Calculated properties

C3H7O8Yb (P-1) was studied in r2SCAN+rVV10, where its μ0M equals 0.064 T. Within DFT (r2SCAN), Zr₂Ta intermetallic (Cm) is found to have an electronic DOS at the Fermi energy of 1.28 per eV per atom. CaCu4P2 (Cmmm) was studied in DFT (r2SCAN), where its V/N equals 14.3 Å³ per atom. Within r2SCAN+rVV10 and r2SCAN, downeyite (selenium dioxide) is found to have a centre of the most intense infrared absorption band of 504 cm⁻¹, an intensity of the strongest IR band of 581 km/mol, a total integrated IR intensity of 2321 km/mol and a highest polar LO phonon frequency of 945 cm⁻¹. Within r2SCAN+U, Sr5La5CuNi4O20 (P1) is found to have a formation energy per atom of -2.65 eV/atom. SrAuGa2Sn (Imm2) was studied in DFT (r2SCAN), where its nearest-neighbour Au–Ga distance equals 2.52 Å, its nearest-neighbour Ga–Sn distance equals 2.75 Å and its nearest-neighbour Sr–Ga distance equals 3.41 Å. calcium ruthenium phosphide (CaRu₂P₂) (I4/mmm) was studied in HSE06 with spin–orbit coupling, where its intrinsic σ/τ along the a axis at 300 K equals 360 ×10¹⁸ per Ω m s, its intrinsic σ/τ along the a axis at 600 K equals 360 ×10¹⁸ per Ω m s, its intrinsic σ/τ along the a axis at 900 K equals 360 ×10¹⁸ per Ω m s, its c-axis electrical conductivity per relaxation time σ/τ of the undoped material at 300 K equals 560 ×10¹⁸ per Ω m s, its c-axis electrical conductivity per relaxation time σ/τ of the undoped material at 600 K equals 560 ×10¹⁸ per Ω m s and its c-axis electrical conductivity per relaxation time σ/τ of the undoped material at 900 K equals 560 ×10¹⁸ per Ω m s. Within DFT (r2SCAN), the (111) surface of Hf2BN (Cmcm) is found to have a surface energy γ of 2.09 J/m2. Within DFT (r2SCAN), K₂U₃O₈(IO₃)₄ (P1̄) is found to have an elastic tensor component C44 of 19.6 GPa, an elastic tensor component C55 of 20.6 GPa, an elastic tensor component C66 of 16.6 GPa, an elastic tensor component C14 of -5.7 GPa, an elastic tensor component C15 of -6.5 GPa and an elastic tensor component C16 of 5.1 GPa. Within DFT (r2SCAN), lanthanum iridium platinum carbide (La₈IrPt₂C) (P2/m) is found to have a resistivity–mean free path product along the worst axis of 44.1 ×10⁻¹⁶ Ω m². Within r2SCAN+rVV10, orthorhombic CsO(010) on orthorhombic GeS(100) is found to have a work of separation of 0.52 J/m2, a shortest nearest-neighbour distance across the interface of 2.26 Å and an interfacial dipole energy of -2.03 eV. Within DFT (r2SCAN), ScNi₅Al₇ intermetallic (Imm2) is found to have a reflectance at 450 nm of 50 %, a reflectance at 550 nm of 50 %, a reflectance at 633 nm of 51 % and a reflectance at 650 nm of 53 %.